Calculated properties

Formula  Space group  System  Functional  Computed band gap [eV]  observed
Sr3CdB8S16  P2  -  r²SCAN  2.2  -
monoclinic ZnHg4SSeTe3  Cm  -  PBEsol  0.0  -
9R perovskite barium metasilicate  -  -1.2% (11$\bar{2}$0) biaxial strain  HSE12+SOC  6.0  -
tetragonal Cs$_{2}$EuBr$_{2}$Cl$_{2}$  I4/mmm, tetragonal  -  HSE06  3.0  -
Ti3PdNi2  P4/mmm  (101) surface, 10.8 Å film  HSEsol  0.0  -
hexagonal niobium disulfide  P6$_{3}$/mmc, hexagonal  lattice parameters set to NbSe$_{2}$ values  rev-vdW-DF2  0.0  unstrained NbS2 (2H, P63/mmc): band gap 0 eV (a metal, no gap)
orthorhombic V$_{3}$Cu(010) slab  Cmmm, orthorhombic  film thickness 7.8 Å  vdW-DF-C09  0.0  -
Ce3NbO6Cl3  P63/m  -  r2SCAN+U  0.0  -